At the HSE06 level, CoPO3F·3H2O in P-1, #2 shows a calculated band-gap energy of 4.66 eV.

According to r2SCAN+U, CuBi3Ba4O12 in I4/mmm, #139 has a DOS at EF with SOC of 0.06 per eV per atom.

According to r2SCAN, FeMnNbTi in P4mm, #99 has a principal component of the electric field gradient at the titanium site of -0.17 ×10²¹ V/m², a quadrupole asymmetry parameter for titanium of 0.00, a magnitude of CQ(Ti) of 0.991 MHz, a highest nuclear quadrupole resonance frequency of titanium of 0.212 MHz, a principal component of the electric field gradient at the niobium site of 0.83 ×10²¹ V/m² and a quadrupole asymmetry parameter for niobium of 0.00.

According to r2SCAN, CuCaSr in C2/m, #12 has a magnitude of CQ(Ca) of 0.655 MHz, a highest nuclear quadrupole resonance frequency of calcium of 0.139 MHz, a principal component of the electric field gradient at the copper site of -2.92 ×10²¹ V/m², a quadrupole asymmetry parameter for copper of 0.72, a magnitude of CQ(Cu) of 15.5 MHz and a highest nuclear quadrupole resonance frequency of copper of 8.42 MHz.

According to HSE06, electrons in the conduction band of IrTbSi3 in I4mm, #107 has a thermoelectric power at 300 K and a carrier density of 1e+18 cm⁻³ of 3 μV K⁻¹, a thermoelectric power at 300 K and a carrier density of 1e+19 cm⁻³ of 3 μV K⁻¹, a thermoelectric power at 300 K and a carrier density of 1e+20 cm⁻³ of 3 μV K⁻¹ and a thermoelectric power at 300 K and a carrier density of 1e+21 cm⁻³ of 3 μV K⁻¹.

According to r2SCAN+rVV10, Fm-3m YP(100) on P41212 SiO2(001) has a shortest interatomic distance across the interface of 2.08 Å.

According to r2SCAN+U, UKRb2O4 in C2/m, #12 has an effective electron mass in the b direction of 5.2 m₀.

According to MN15-L, GaAl6ScN8 in P3m1, #156 has a median photon energy of the optical transitions of 8.878 eV.

At the r2SCAN level, RuMnHf2 in P4/mmm, #123 shows a magnitude of CQ(Mn) of 5.10 MHz, a highest nuclear quadrupole resonance frequency of manganese of 1.53 MHz, a principal component of the electric field gradient at the ruthenium site of -3.19 ×10²¹ V/m², a quadrupole asymmetry parameter for ruthenium of 0.00, a magnitude of CQ(Ru) of 35.5 MHz and a highest nuclear quadrupole resonance frequency of ruthenium of 10.6 MHz.

At the r2SCAN+rVV10 level, Bi2In6Pt in P-62m, #189 (remark: elastically unstable) shows a C11 of 60.5 GPa, a C12 of 71.7 GPa, a C13 of 43.6 GPa, a C33 of 72.8 GPa and a C44 of 14.3 GPa.

According to SevenNet-l3i5 (machine-learned potential), Pd7Sr in Fm-3m, #225 has an E_f of -0.17 eV/atom.

At the r2SCAN level, MoNi12Sn3 in P4/mmm shows a G of 87.6 GPa, a tensile modulus of 229 GPa, a Poisson's coefficient ν of 0.31, a density ρ of 9.75 g/cm^3, a modulus of hydrostatic compression of 198 GPa and a universal anisotropy index (5G_V/GR + KV/KR − 6) of 0.28.